{"formula": "Mg2Ti", "sg": "P-3m1", "xc": "r2SCAN", "remark": "metallic, and in good metals electrons carry most of the heat", "bulk/shear modulus ratio": 1.95, "longitudinal elastic wave velocity (vl) [km/s]": 6.08, "sound velocity vT (shear mode) [km/s]": 3.35, "average elastic wave velocity vm [km/s]": 3.74, "Debye temp. [K]": 407, "minimum lattice thermal conductivity [W/m·K]": 0.95}
{"formula": "Sr2Cu3O4Cl2", "sg": "I4/mmm", "xc": "r²SCAN+U", "electric field gradient Vzz at Sr [×10²¹ V/m²]": 0.57, "Sr quadrupolar asymmetry parameter ηQ": 0.02, "magnitude of the Sr quadrupole coupling constant [MHz]": 4.20, "highest NQR transition frequency for Sr [MHz]": 0.699, "electric field gradient Vzz at O [×10²¹ V/m²]": 7.54, "O quadrupolar asymmetry parameter ηQ": 0.75}
{"formula": "SnVO4", "sg": "Cmmm", "xc": "r²SCAN+U", "absolute difference between majority- and minority-spin VBM energies [eV]": 0.74, "width of the fully spin-polarized energy window above the CBM [eV]": 0.82}
{"formula": "SrBiO3", "sg": "P21/c", "case": "(111) surface", "xc": "r2SCAN", "remark": "perhaps lowered by a distortion", "surface formation energy [J/m^2]": 0.68}
{"formula": "Zn2SnGeP4", "sg": "I-4", "case": "temperature: 300, grain: 2", "xc": "HSE06", "phonon thermal conductivity along c at 300 K from Boltzmann transport calculations with the HSE06 hybrid functional [W/m·K]": 33.01}
{"formula": "ScPd", "sg": "Pm-3m", "case": "(100) surface, ending in half a plane of Pd over Sc", "xc": "r2SCAN", "outward relaxation of surface Pd atoms relative to the slab center [Å]": -0.29}
{"formula": "CuCo4FeSe8", "sg": "F-43m", "xc": "r2SCAN", "B0 [GPa]": 95}
{"formula": "Cu3AuO2", "sg": "I4132", "case": "(111) surface", "xc": "r²SCAN+U", "surface formation energy [J/m^2]": 0.74}
{"formula": "Zr3P4", "sg": "I-43d", "xc": "r2SCAN", "lowest q = 0 optical phonon frequency ν_opt (minus sign if imaginary) [1/cm]": 113.3}
{"formula": "Mn2VI6", "sg": "C2/m", "xc": "r²SCAN+U+rVV10", "net spin moment [Bohr magnetons per atom]": 0.00}
{"formula": "NiPa4O10", "sg": "P-1", "xc": "r²SCAN+U", "absolute value of the spin moment μS at the Ni site (SOC included) [μ_B]": 1.28, "absolute value of the spin moment μS at the Pa site (SOC included) [μ_B]": 0.17, "net μ_spin (SOC) [μB per formula unit]": 0.51}
{"formula": "Rb2CaP2O6", "sg": "R-3m", "case": "at 300 K", "xc": "r2SCAN", "lattice thermal conductivity κL [W/m·K]": 2.3, "kL (no isotope scattering) [W/m·K]": 2.3, "polycrystalline lattice thermal conductivity (100 nm grain size) [W/m·K]": 2.0, "lattice thermal diffusivity [mm²/s]": 1.2, "isochoric volumetric heat capacity [MJ/(m³ K)]": 1.96, "specific-heat-weighted anharmonic phonon linewidth in percent of frequency": 2.8}
{"formula": "Mg8ZnGa2", "sg": "C2/m", "case": "(100) surface plane, Mg-terminated, with Ga, Mg and Mg beneath", "xc": "r2SCAN", "isotropic part of the surface stress tensor (positive for tension) [N/m]": 0.1}
{"formula": "Ag2Mn(BO3)2", "sg": "R-3", "case": "at 300 K", "xc": "r²SCAN+U", "lattice thermal conductivity κL [W/m·K]": 3.0, "kL (no isotope scattering) [W/m·K]": 3.0, "polycrystalline lattice thermal conductivity (100 nm grain size) [W/m·K]": 2.5, "lattice thermal diffusivity [mm²/s]": 1.1, "isochoric volumetric heat capacity [MJ/(m³ K)]": 2.65, "specific-heat-weighted anharmonic phonon linewidth in percent of frequency": 2.4}
{"formula": "Ta2Ge", "sg": "I4/mcm", "xc": "r2SCAN", "out-of-plane (c-axis) ρλ product [10⁻¹⁶ Ω m²]": 10.66}
{"formula": "MgNiPdIn", "sg": "F-43m", "xc": "r2SCAN", "interband ε2 at 3 eV": 8.9, "interband ε2 at 5 eV": 6.8}